First-principles data

1. CrP2O7 in P21: r2SCAN+U and HSE06 second-order elastic constant C11 183 GPa, second-order elastic constant C12 34.7 GPa, second-order elastic constant C13 46.9 GPa, second-order elastic constant C22 112 GPa, second-order elastic constant C23 68.0 GPa, second-order elastic constant C33 114 GPa
2. tetragonal La2Co2GeSi in P4mm: r2SCAN second-order elastic constant C11 137 GPa, second-order elastic constant C12 20.8 GPa, second-order elastic constant C13 41.9 GPa, second-order elastic constant C33 59.1 GPa, second-order elastic constant C44 22.9 GPa, second-order elastic constant C66 74.4 GPa